Computed values

According to r²SCAN+rVV10, selenium disulfide (C2) has a bulk over shear modulus of 2.22, a longitudinal sound speed of 2.99 km/s, a transverse sound speed of 1.59 km/s, a mean sound speed of 1.77 km/s, a Debye temperature of 176 K and a minimum lattice thermal conductivity of 0.38 W/(m K).
At the PBE0 level, a pair made of interstitial H and a F dopant on an O site in bixbyite yttrium oxide shows a binding energy (positive if they attract) (F_O(+1) + H_i(+1) → F_O–H_i(+2)) of -0.25 eV, a binding energy (positive if they attract) (F_O(+1) + H_i(-1) → F_O–H_i(0)) of 0.42 eV, a binding energy (positive if they attract) (F_O(0) + H_i(-1) → F_O–H_i(-1)) of 0.15 eV and a binding energy (positive if they attract) (F_O(-1) + H_i(-1) → F_O–H_i(-2)) of -0.28 eV.
According to DFT-r2SCAN, Mn6LaGe6 (Cmmm) has a net magnetic moment of 0.00 μB per atom.
At the DFT-r2SCAN level, NiY4Sb (P21/m) shows a magnetisation of 0.056 T and a spin polarisation at Fermi level of 16 %.
At the r²SCAN+U level, KNp2Cl8 (P-1) shows a plasma frequency of 0.38 eV, a rms Fermi velocity of 0.63 ×10⁵ m/s, a resistivity times mean free path of 227 ×10⁻¹⁶ Ω m², a lowest plasma frequency of 0.15 eV, a highest plasma frequency of 0.62 eV and a resistivity times mean free path along best axis of 90.0 ×10⁻¹⁶ Ω m².
According to HSE06+SOC, ScY5N6 (C2/m) has a undoped Seebeck coefficient (best conducting, 600 K) of -339 μV/K, a undoped Seebeck coefficient (best conducting, 900 K) of -231 μV/K, a undoped Seebeck coefficient (second, 600 K) of -369 μV/K, a undoped Seebeck coefficient (second, 900 K) of -245 μV/K, a undoped Seebeck coefficient (third, 600 K) of -369 μV/K and a undoped Seebeck coefficient (third, 900 K) of -250 μV/K.
According to HSE06+SOC, holes in P2Te2O9 (Cc) has a Seebeck coefficient at 600 K (doping 1e+18 per cm³) of 748 μV/K, a Seebeck coefficient at 600 K (doping 1e+19 per cm³) of 550 μV/K, a Seebeck coefficient at 600 K (doping 1e+20 per cm³) of 352 μV/K and a Seebeck coefficient at 600 K (doping 1e+21 per cm³) of 159 μV/K.
At the DFT-PBEsol level, chalcopyrite zinc germanium nitride shows a mean electron effective mass of 0.17 electron masses.